Formula, Symmetry, System, Method, Remark, Result
Ba3SrC6 (barium strontium carbide), No. 4, (22-1)-oriented surface, r²SCAN+rVV10, -, E_surf 0.76 J m-2
ScSbSe3, No. 11, "missing scandium atom, defect formation energy minimized over growth conditions", r²SCAN+rVV10 with HSE06 band edges, further charges may be stable, formation energy at the VBM for charge state -3 0.94 eV